Calculated properties

antifluorite dipotassium monoxide by r2SCAN+rVV10 => cell volume 252.6 Å³, number of atoms in the cell 12, volume per atom 21.05 Å³